* ZrInSb2 (space group Amm2): r2SCAN density of states within about 0.4 eV of the Fermi energy 0.327 states/eV per atom